DFT results

formula  symmetry  theory  remark  result
Y₁₀Ge₅Sb  No. 38  r²SCAN  -  unit cell volume (Z = 2) 818.9 Å³
VNbFe4  F-43m  rMS-RPBEl  doubtful  unit cell volume 302.7 Å³; number of formula units Z 4